Simulation summary

| compound | space group | functional | a-axis lattice constant [angstrom] | unit-cell parameter b [angstrom] | lattice parameter c [angstrom] | ρ [g cm⁻³] | mean NN distance [angstrom] |
|---|---|---|---|---|---|---|---|
| orthorhombic In6AsSb5 | Pmmm | r2SCAN | 3.922 | 7.964 | 10.19 | 7.159 | 3.108 |